Computed values

CsSbF₆ [R-3], Ge_Sb center by DD-RSH-CAM (remark: further charges may be stable) => (+/0) CTL above the VBM 4.67 eV, (+/0) CTL below the CBM 7.75 eV, (0/-) CTL above the VBM 5.63 eV, (0/-) CTL below the CBM 6.79 eV